Computed values

Task: estimate the vdW-DF3-opt2 result for Rh1 Sn2 [Fm-3m, no. 225].
Answer: lowest optical phonon at the zone centre (negative if imaginary) 139.6 cm⁻¹

Q: What does DFT (PBEsol) give for the (100) facet of Bi4 Ti1 [P4/mcc, no. 124] (13.9 Å thick film)?
A: The work function is 4.4 eV.

Task: estimate the r2SCAN meta-GGA result for Er1 P1 S4 [I4_1/acd, no. 142].
Answer: shear modulus 26.3 GPa, Young's modulus 66.5 GPa, Poisson ratio 0.26, density 4.02 g/cm³, hydrostatic bulk modulus 46.4 GPa and universal anisotropy index 0.32

Q: What does HSE06 hybrid DFT give for the (110) facet of N2 S2 Sr5 [C2/m, no. 12] (13.4 Å thick film)?
A: The theoretical smallest direct gap is 1.581 eV.

Task: estimate the HSE06 hybrid DFT result for Li1 Na3 O6 Zr2 [C2/m, no. 12].
Answer: theoretical least direct gap 6.10 eV and theoretical band gap with spin-orbit coupling 6.05 eV

Task: estimate the r2SCAN+rVV10 result for Rb2 Se2 Te1 [Cmc2_1, no. 36].
Answer: energy above hull 0.0 meV/atom, cohesive energy 2.91 eV/atom, density 4.40 g/cm³ and formation energy with spin-orbit coupling -0.990 eV/atom

Q: What does r2SCAN+rVV10 give for the (21-30) facet of Ca1 In2 P2 [P6_3/mmc, no. 194]?
A: The surface energy is 1.0 J/m².

Task: estimate the r2SCAN meta-GGA result for Ge1 Pd3 Sr1 [Imma, no. 74].
Answer: electrons per atom (filled shells, Pd 4d) 9.4, band centre from the Fermi level (filled shells, Pd 4d) -2.94 eV, electrons per atom (filled shells, Ge 4s) 1.4, band centre from the Fermi level (filled shells, Ge 4s) -9.29 eV, electrons per atom (filled shells, Ge 4p) 3.0 and band centre from the Fermi level (filled shells, Ge 4p) -3.29 eV